Compound & Space group & Functional & Result \\
\hline
Ga1 In1 S2 Se1 & Cm & vdW-DF2 & cell volume 275.9 Å³; number of formula units Z 2 \\
Co2 Si1 & P6₃/mmc & DFT (r2SCAN) & cell volume (Z = 2) 62.04 Å³ \\